According to r2SCAN+D3(BJ), Ba2Bi3SbO8 (Cm) has a cell volume of 540.2 Å³, a number of formula units Z of 2 and a volume per atom of 19.29 Å³. At the DFT (r2SCAN) level, ordered Sn$_{0.25}$Ge$_{0.75}$ (Cmcm) shows a cell volume (16 atoms) of 412.4 Å³. At the SCAN+rVV10 level, Mg2 O3 Zn1 (P$\bar{6}$m2) shows a cell volume of 131.6 Å³ and a number of formula units Z of 2. According to MACE-MPA-0 (machine-learned potential), Ag4 Hf3 Sc1 (I4mm) has a cell volume (16 atoms) of 312.7 Å³. At the DFT (r2SCAN) level, Cl1 F2 Li3 (I4/mmm) shows a cell volume of 136.7 Å³, a number of atoms in the cell of 12 and a volume per atom of 11.39 Å³. At the DFT (r2SCAN) level, Ba2CuAu4Ge3 (P-4m2) shows a cell volume of 223.1 Å³ and a number of atoms in the cell of 10. According to DFT (LDA), B2 Co1 Ni1 (P4/mmm) has a cell volume (Z = 1) of 29.71 Å³. At the RPBE level, FeSi-type RuSi shows a cell volume (Z = 4) of 107.5 Å³. At the BEEF-vdW level, Ir4 V3 W1 (Imm2) shows a cell volume (16 atoms) of 229.2 Å³ and a volume per atom of 14.32 Å³. At the DFT-PBEsol level, Pt1 Sr1 Zn1 (P$\bar{6}$m2) shows a cell volume of 68.68 Å³, a number of atoms in the cell of 3 and a volume per atom of 22.89 Å³. At the Stillinger-Weber (force field) level, Se1 Te5 Zn6 (P3m1) shows a cell volume of 328.6 Å³, a number of atoms in the cell of 12 and a volume per atom of 27.38 Å³. At the DFT (r2SCAN) level, Li3MnH5 (P4/mbm) shows a cell volume (Z = 2) of 145.6 Å³. At the MACE-MPA-0 (machine-learned potential) level, Pd shows a cell volume of 62.08 Å³ and a number of atoms in the cell of 4. At the DFT (r2SCAN) level, In1 Pt2 Sb1 Zr2 (P$\bar{4}$m2) shows a cell volume (Z = 1) of 130.0 Å³ and a volume per atom of 21.66 Å³. At the r2SCAN+rVV10 level, Bi1 Sb2 Te3 (P$\bar{3}$m1) shows a cell volume (Z = 2) of 399.2 Å³. At the DFT-PBEsol level, BaTiAsPO8 (P3) shows a cell volume (Z = 1) of 165.9 Å³ and a volume per atom of 13.82 Å³. At the hybrid DFT (HSE06) level, Li2GdScNb20O32 (P1) shows a cell volume (Z = 1) of 717.9 Å³ and a volume per atom of 12.82 Å³. According to hybrid DFT (HSE06), H4 Np1 Y1 (P4/mmm) (remark: doubtful: the cells may be in different spin or electronic states, so their differences needn't come from the stated change) has a cell volume of 69.99 Å³ and a number of formula units Z of 1. At the DFT (r2SCAN) level, Bi3 Ir1 (Pnma) shows a cell volume of 462.6 Å³ and a number of formula units Z of 4. According to r2SCAN+rVV10, Bi2 O4 Sr1 (I4/mmm) has a cell volume of 243.7 Å³ and a number of atoms in the cell of 14. At the DFT-PBEsol level, Ba3 Pd2 Zn3 (Cmcm) shows a cell volume of 839.0 Å³ and a number of formula units Z of 4. At the DFT-PBEsol level, PtAl (Pnma) shows a cell volume of 120.8 Å³, a number of atoms in the cell of 8 and a volume per atom of 15.11 Å³. At the r2SCAN+rVV10 level, KCuTe (P4/nmm) shows a cell volume of 158.8 Å³ and a number of atoms in the cell of 6. At the DFT (r2SCAN) level, Cd1 K2 O4 Sn1 (C2) shows a cell volume of 284.2 Å³, a number of formula units Z of 2 and a volume per atom of 17.76 Å³. According to DFT (r2SCAN), Ba1 Ga2 Pd1 Pt1 (P4/nmm) has a cell volume of 210.7 Å³ and a number of atoms in the cell of 10. At the DFT (r2SCAN) level, Hf2 O6 Sn1 (Pbcn) shows a cell volume (36 atoms) of 437.0 Å³ and a volume per atom of 12.14 Å³. According to r2SCAN+rVV10, As1 Be3 Eu3 P2 (P$\bar{6}$2m) has a cell volume of 164.2 Å³ and a number of formula units Z of 1. At the PET-MAD-S 1.6 (machine-learned potential) level, H1 K1 Sn1 (P2$_{1}$/m) shows a cell volume (Z = 2) of 165.6 Å³. At the r2SCAN+rVV10 level, Al1 La1 O6 Te1 (P$\bar{3}$1c) shows a cell volume of 231.3 Å³, a number of formula units Z of 2 and a volume per atom of 12.85 Å³. According to hybrid DFT (HSE06), HfZrMoRh (P4mm) has a cell volume (4 atoms) of 70.99 Å³. According to r2SCAN+rVV10, BaCd2P2 (P-3m1) has a cell volume (Z = 1) of 126.8 Å³ and a volume per atom of 25.35 Å³. At the MACE-MPA-0+D3(BJ) (machine-learned potential) level, K1 O3 Ta1 (R3m) shows a cell volume (hexagonal axes) of 193.2 Å³ and a number of atoms in the cell of 15.